Simulation summary

## tetragonal strontium magnesium tungstate (Sr₂MgWO₆) in I4/m
r2SCAN with independent particles and HSE06's gap, at 589 nm results
birefringence at 589 nm (if below the direct band gap): 0.007
sub-direct-gap refractive index n(589 nm): 2.10

## monoclinic Sc₂TeCl₄ in C2/c, no spin
r2SCAN+U+rVV10 results
mean atomic volume: 28.7 Å³/atom

## tetragonal HfZr₂CN₂ in I4mm
DFT (PBE) results
DOS within ~0.2 eV of E_F: 0.248 states/eV per atom

## orthorhombic Be₂Os(CN)₆ in Immm
PBEsol, of the electrons alone, at long wavelengths results
n: 1.692
linear birefringence: 0.121